Calculated properties

Q: What does PBEsol, quasi-harmonic to first order, at constant pressure, with the electrons' part, if any give for Cu₄GaLu (F4̄3m)?
A: The constant-pressure heat capacity at 300 K calculated with PBEsol is 147.0 J/(mol K).

Q: What does self-consistent phonons (a learned potential corrected by r²SCAN, on DFT's structure as the potential relaxed it when warm) give for HfOs (Pm-3m) (temperature: 1300)?
A: The SCPH phonon entropy Sph(1300 K) from an ML potential with an r²SCAN correction is 143.4 J/(mol K), the lowest temperature of dynamical stability from SCPH with an r2SCAN-corrected MLIP is 0.0 K and the anharmonicity score at 1300 K for classical nuclei from SCPH with an r²SCAN-corrected ML potential is 0.21.

Q: What does r²SCAN, harmonic, at constant volume give for Lu₂MnPt₂ (Immm)?
A: The r2SCAN harmonic phonon heat capacity at 298 K is 121.0 J/(mol K).

Task: estimate the PBEsol, harmonic, at constant volume result for B1 zirconium mononitride (ZrN).
Answer: PBEsol harmonic phonon heat capacity CV at 298 K 39.2 J/(mol K)
When it is measured, the heat capacity is 40.4 J/(mol K) (B1, 298 K).

Q: What does PET-OMAD-S (machine-learned potential) give for In4P3Sb (P-43m)?
A: The lowest zone-center optical phonon frequency (negative if imaginary) is 54.12 cm^-1, the orientation-averaged linear thermal expansion coefficient αL(300 K) is 6.468 ppm/K, the Grüneisen constant γ at 300 K is 0.794, the isobaric heat capacity Cp at T = 300 K is 185.76 J/(mol K) and the entropy S at T = 298.15 K is 282.56 J/(mol K).

Task: estimate the r²SCAN+rVV10, harmonic result for Br₅Cs₄K (R3̄m).
Answer: r2SCAN first phonon gap ω_top/ω_bottom (no gap = 1) 1, ZPVE (r²SCAN) 12.6 meV/atom and phonon entropy at 298 K calculated with r2SCAN 553 J/(mol K)

Task: estimate the a learned potential, harmonic, at constant volume, on a structure that the potential relaxed and DFT didn't result for AlAs₂LiSr (I4̄m2) (element: Sr).
Answer: lattice specific heat Cv at 298 K (harmonic phonons, ML potential) 112.0 J/(mol K)

Task: estimate the PET-OMAD-S (machine-learned potential) result for Al₃InP₄ (R3m).
Answer: lowest zone-center optical phonon frequency (negative if imaginary) 52.54 cm^-1, orientation-averaged linear thermal expansion coefficient αL(300 K) 3.421 ppm/K, Grüneisen constant γ at 300 K 0.487, isobaric heat capacity Cp at T = 300 K 170.40 J/(mol K) and entropy S at T = 298.15 K 192.96 J/(mol K)

Q: What does PET-OMAD-S (machine-learned potential) give for fergusonite lanthanum orthoniobate (LaNbO4) (C2/c) (pressurized to 8 GPa)?
A: The lowest zone-center optical phonon frequency (negative if imaginary) is 97.18 cm^-1, the orientation-averaged linear thermal expansion coefficient αL(300 K) is 6.784 ppm/K, the Grüneisen constant γ at 300 K is 1.245, the isobaric heat capacity Cp at T = 300 K is 118.62 J/(mol K) and the entropy S at T = 298.15 K is 129.66 J/(mol K).
In experiments on LaNbO4 (monoclinic fergusonite-type, C2/c) at ambient pressure, the linear thermal expansion coefficient is 14 10⁻⁶/K (average below the monoclinic-tetragonal transition).

Task: estimate the PET-MAD, harmonic, at constant volume, on a structure that the potential relaxed and DFT didn't result for Lu₂SnTe₄ (Pnma).
Answer: lattice specific heat Cv at 298 K (harmonic phonons, ML potential) 171.5 J/(mol K)

Task: estimate the r²SCAN+rVV10, harmonic result for S₂₈Ti₉Zr₅ (P2/m).
Answer: r2SCAN first phonon gap ω_top/ω_bottom (no gap = 1) 1, ZPVE (r²SCAN) 42.3 meV/atom and phonon entropy at 298 K calculated with r2SCAN 1138 J/(mol K)

Q: What does PBEsol, quasi-harmonic to first order, at constant pressure, with the electrons' part, if any give for half-Heusler GePtTi?
A: The constant-pressure heat capacity at 300 K calculated with PBEsol is 69.9 J/(mol K).